Calculated properties

| Formula | Space group | Functional | Total spin moment per formula unit [μB] |
|---|---|---|---|
| trigonal Mo<sub>2</sub>O<sub>5</sub>Zn | P3m1 | r2SCAN+U | 0.00 |
| triclinic Cu<sub>4</sub>Ru<sub>2</sub>Y<sub>9</sub> | P-1 | r2SCAN | 0.00 |